{"compound": "Zr2ZnP", "space_group": "P21/m", "method": "r2SCAN", "R(450 nm) [%]": 44, "R(550 nm) [%]": 45, "R(633 nm) [%]": 47, "R(650 nm) [%]": 47}
{"compound": "AgNi2IO6", "space_group": "R3, #146", "method": "r²SCAN+U", "total magnetic moment per atom [μB per atom]": 0.00}